Ag2 As1 Ba1 S4 in No. 23 by r2SCAN+rVV10 -> arsenic electric field gradient (Vzz) 1.20 ×10²¹ V/m², quadrupole asymmetry parameter for arsenic 0.70, As quadrupolar coupling constant CQ (absolute value) 9.04 MHz, position of the highest-frequency peak in the arsenic NQR spectrum 4.87 MHz, sulfur electric field gradient (Vzz) 13.8 ×10²¹ V/m², quadrupole asymmetry parameter for sulfur 0.68
As1 P2 Te3 Y6 in No. 12 by r2SCAN+rVV10 -> avg. Bader charge (Y) 1.74 e, avg. Bader charge (As) -1.99 e, avg. Bader charge (P) -2.10 e, avg. Bader charge (Te) -1.42 e
As1 O6 Sb1 Sc2 in No. 160 by DSH -> computed lowest direct band-gap energy E_dir 6.296 eV
tetragonal Hf3Ge(100) deposited on tetragonal SnO(001) by r2SCAN+rVV10 -> shortest distance across the interface 2.02 angstrom, interfacial dipole energy -0.31 eV
Eu3 H12 Ir2 in No. 164 by HSE -> computed smallest direct gap 1.89 eV
ordered Mg0.125Cd0.875O in No. 156 by r²SCAN -> 1D u_rms(Mg) at 0 K 0.052 angstrom, 1D u_rms(Cd) at 0 K 0.043 angstrom, 1D u_rms(O) at 0 K 0.059 angstrom
CsAu in Cmcm by r²SCAN -> shortest Au–Au distance 2.94 angstrom, dNN(Cs–Au) 3.60 angstrom
Ag1 Cu2 S1 Te1 in No. 11 by r²SCAN -> mean atomic volume 19 Å^3/atom
sulvanite Cu3NbSe4, holes in the valence band by HSE06+SOC -> S at carrier concentration 1e+18 cm⁻³ and T = 300 K 524 μV/K, S at carrier concentration 1e+19 cm⁻³ and T = 300 K 329 μV/K, S at carrier concentration 1e+20 cm⁻³ and T = 300 K 158 μV/K, S at carrier concentration 1e+21 cm⁻³ and T = 300 K 61 μV/K
Cu2 Sc1 in No. 139 by r²SCAN -> average on-site IFC (Sc) 141 N/m, average on-site IFC (Cu) 73 N/m
Cl6 K1 Ti2 in No. 12 by r2SCAN+U+rVV10 -> electron DOS mass mde 3.8 mₑ, Nc at 300 K 1.9e+20 per cm³, energy distance to the next-lowest conduction band with the same spin orientation 0.76 eV, energy separation to the opposite-spin conduction band minimum 1.55 eV, mh 6.4 mₑ, valence band DOS mass 10 mₑ
Sc3Nb3C5 in Cm by r²SCAN -> net magnetization 0.0 μB/atom
Ca1 O4 Y2 in No. 227 by PBE0 -> mean atomic volume 16 Å^3/atom
HfGaS in P4/nmm, neutral Ga vacancy, 24-atom cell by GGA-PBEsol -> electronic density of states near the Fermi level (within about 0.4 eV) 0.353 states/eV per atom
Pt5AsSe3 in Pc, (102) surface by r²SCAN -> E_surf 1.0 J/m2
ordered Sn0.5Si1.5O3 in No. 146, R3-type order, 54% pairs of dissimilar atoms by HSE (remark: doubtful: it includes the strain energy of another functional's geometry) -> relative energy taking the R3 atomic ordering with 46% unlike-species pairs as zero -501.0 meV atom⁻¹
As2 Au1 Ge1 in No. 12 by HISS+SOC -> mean atomic volume 20 Å^3/atom
TiSn4Se10 in C2/m, sheet, 2 layers by rVV10 -> cleavage energy 0.4 J/m2
Gd3Ga5O12 garnet, interstitial Co atom (Co(i)) by r²SCAN -> volume occupied by a single inserted Co atom 18.6 Å3, M_tot(host cell + one Co atom) − M_tot(host cell) 1 μ_B
C4 Sc1 Zr3 in No. 13 by r²SCAN -> elastic modulus c46 7.3 GPa
La4 Rh1 Se1 Te2 in No. 10 by r2SCAN+rVV10 -> incompressibility 61 GPa
Bi1 F5 Tl2 in No. 71 by r²SCAN -> r2SCAN band gap before spin-orbit correction 3.99 eV
Br8 K1 Pb2 U1 in No. 10 by r2SCAN+U -> U 5f electron count per atom (filled states) 3.2, barycentre of the filled part of the U 5f band referenced to the valence band edge Ev -0.10 eV, Br 4p electron count per atom (filled states) 5.4, barycentre of the filled part of the Br 4p band referenced to the valence band edge Ev -3.13 eV
Hf1 Se3 in No. 11 by HSE06+SOC -> intrinsic conductivity per unit relaxation time (σ/τ) along the best-conducting principal axis at T = 600 K 0.013 ×10¹⁸ per Ω m s, intrinsic conductivity per unit relaxation time (σ/τ) along the best-conducting principal axis at T = 900 K 0.30 ×10¹⁸ per Ω m s, relaxation-time-normalized conductivity at 600 K (undoped, second-highest principal value) 0.0045 ×10¹⁸ per Ω m s, relaxation-time-normalized conductivity at 900 K (undoped, second-highest principal value) 0.097 ×10¹⁸ per Ω m s, σ3/τ (undoped, 600 K) 0.00044 ×10¹⁸ per Ω m s, σ3/τ (undoped, 900 K) 0.0084 ×10¹⁸ per Ω m s
Sc2 Sn1 Zn2, slab model of the (100) surface, ~10 Å thick, indexed on the ordered crystal's axes, outermost Sc replaced by Y by v2-sregTM -> electronic density of states near the Fermi level (within about 0.2 eV) 0.677 states/eV per atom
2H-MoS2 in No. 194, at 300 kelvin by r2SCAN+rVV10 -> median MFP of heat-carrying phonons 160 nm, thermal-conductivity-weighted median phonon group velocity 3.8 km s⁻¹, thermal-conductivity-weighted median phonon lifetime 30 ps
Ag1 Rb1 S1 in No. 194 by SCAN -> enthalpy of formation -0.8 eV atom⁻¹
Ag2AuBi in P4/mmm by r²SCAN -> N(EF) including spin-orbit coupling 0.32 per eV per atom
Eu1 Mo2 O8 Tl1 in No. 60 by r²SCAN -> slope of Eg versus pressure -95.4 meV/GPa, computed bandgap volume deformation potential αV 3.22 eV, computed hydrostatic deformation potential of the lowest direct gap (dE/d ln V) 1.28 eV, d ln M/d ln V -0.01, bulk modulus B 33.8 GPa
Cs1 N2 V1 in No. 227, Nb replacing vanadium (Nb(V)), on 1 of 8 sublattice sites by r²SCAN -> length of lattice vector a 8.387 angstrom, average distance from the dopant site to its 4 nearest neighbors 1.920 angstrom, volume change per atom 2.545 %
Br6 Cu1 Rb1 Sc1 in No. 1 by r2SCAN+U+rVV10 -> computed energy band gap 1.0 eV
Ca1 Ga1 Ir1 Sn1 in No. 12 by r²SCAN -> calcium electric field gradient (Vzz) -3.61 ×10²¹ V/m², quadrupole asymmetry parameter for calcium 0.77, Ca quadrupolar coupling constant CQ (absolute value) 3.56 MHz, position of the highest-frequency peak in the calcium NQR spectrum 0.715 MHz, gallium electric field gradient (Vzz) 9.17 ×10²¹ V/m², quadrupole asymmetry parameter for gallium 0.21